DFT results

[G0W0 from r²SCAN, with spin-orbit coupling where it matters, at 300 K] 2H-silicon carbide: hole DOS effective mass (G0W0) = 1.67 mₑ